When KThReN₄ [P2₁/m, #11] is calculated with DFT-r2SCAN, the E_above_hull is 19 meV/atom, the cohesive energy E_c is 5.68 eV per atom, the ρ is 5.87 g/cc and the formation energy with SOC is -0.888 eV per atom. When Na₂CaHfSe₄ [P2/m, #10] is calculated with DFT-r2SCAN, the E_above_hull is 31 meV/atom, the cohesive energy E_c is 4.29 eV per atom, the ρ is 4.93 g/cc and the formation energy with SOC is -1.700 eV per atom. We ran DFT-r2SCAN on K₃MnH₆ [Fm3̄m, #225] and found that its E_above_hull is 9 meV/atom, its cohesive energy E_c is 2.20 eV per atom and its ρ is 2.04 g/cc. When C10H12N4O5S2Zn [C2/c] is calculated with r²SCAN+rVV10, the E_above_hull is 168 meV/atom, the cohesive energy E_c is 4.74 eV per atom and the ρ is 1.91 g/cc. When Ra2Sn [Fm-3m] is calculated with DFT-r2SCAN, the E_above_hull is 32 meV/atom, the cohesive energy E_c is 2.66 eV per atom, the ρ is 5.85 g/cc and the formation energy with SOC is -0.601 eV per atom. We ran r²SCAN+rVV10 on C₁₀H₆Br₂ [Pnma, #62] and found that its E_above_hull is 245 meV/atom, its cohesive energy E_c is 5.11 eV per atom and its ρ is 2.15 g/cc. When C₉H₈N₂O₇ [Fdd2, #43] is calculated with r²SCAN+rVV10, the E_above_hull is 323 meV/atom, the cohesive energy E_c is 4.97 eV per atom and the ρ is 1.78 g/cc. We ran r²SCAN+rVV10 on KBiSn₂F₈ [P2/m, #10] and found that its E_above_hull is 71 meV/atom, its cohesive energy E_c is 4.04 eV per atom, its ρ is 5.46 g/cc and its formation energy with SOC is -2.529 eV per atom.